1. VS (Pnma): DFT (PBE) cell volume V 108.5 Å³, number of atoms in the cell 8
2. zinc-blende cadmium monosulfide: r2SCANh unit-cell volume (Z = 4) 202.3 Å³
3. antifluorite dimagnesium silicide: r2SCAN meta-GGA unit cell volume (Z = 4) 253.4 Å³
4. tetragonal Fr2NbSeCl5 (I4mm): PET-MAD-S 1.6 (machine-learned potential) unit cell volume 573.8 Å³, number of formula units Z 2
5. trigonal GaCBr (P-3m1): DFT-LDA volume of the unit cell (Z = 2) 97.50 Å³
6. hexagonal Ti4AuAsC2 (P-6m2): MS1 volume of the conventional unit cell 108.0 Å³, number of formula units Z 1
7. Mg2Pb (Fm-3m): MS2 cell volume V 319.4 Å³, number of atoms in the cell 12
8. orthorhombic Ba2OBr2 (Ibam): r2SCAN+rVV10 unit cell volume 619.0 Å³, number of atoms in the cell 20
9. tetragonal rubidium calcium trichloride (P4/mbm): HSE06 hybrid DFT cell volume V 307.6 Å³, number of atoms in the cell 10
10. orthorhombic FeGaIn (Pmmm): MACE-MPA-0 (machine-learned potential) unit cell volume 52.61 Å³, number of atoms in the cell 3, volume per atom 17.54 Å³
11. cubic Ba2ZrTeO6 (Fm-3m): r2SCAN meta-GGA volume of the unit cell 619.6 Å³, number of formula units Z 4
12. B2 MnHg: DFT (PBE) (remark: not the ground state) conventional cell volume (Z = 1) 36.75 Å³
13. tetragonal Mo2RuIr5Al4 (I4/mmm): r2SCAN meta-GGA unit cell volume (Z = 2) 331.1 Å³
14. Ca2HfThBr12 (Pmm2): rVV10 volume of the unit cell 459.6 Å³, number of atoms in the cell 16, volume per atom 28.73 Å³
15. Bi7V8ReO32 (P1): r2SCAN meta-GGA cell volume (Z = 1) 641.8 Å³
16. tetragonal BaPbCoGe2 (I4mm): r2SCAN meta-GGA volume of the unit cell 225.2 Å³, number of atoms in the cell 10
17. hexagonal GdBrCl (P63mc): r2SCAN+rVV10 cell volume (6 atoms) 167.3 Å³
18. tetragonal Y2Ag5Si2 (P4/mmm): r2SCAN+rVV10 volume of the conventional unit cell 171.9 Å³, number of atoms in the cell 9
19. hafnium zirconate (P-4m2): r2SCAN meta-GGA unit cell volume 66.90 Å³, number of atoms in the cell 6
20. orthorhombic GaAlBSb3 (Imm2): MACE-MPA-0 (machine-learned potential) cell volume V (12 atoms) 307.6 Å³
21. AlB2-type titanium diboride (P6/mmm): DFT (PBEsol) cell volume (Z = 1) 25.15 Å³, volume per atom 8.382 Å³
22. C4O2Se4 (P21/c): BEEF-vdW unit cell volume (Z = 2) 453.0 Å³
23. tetragonal Ti2ZrSnO8 (I-4): DFT (PBEsol) unit-cell volume (Z = 2) 255.6 Å³
24. monoclinic Y4AlS6 (C2): PET-MAD-S 1.6 (machine-learned potential) cell volume (Z = 2) 484.8 Å³, volume per atom 22.04 Å³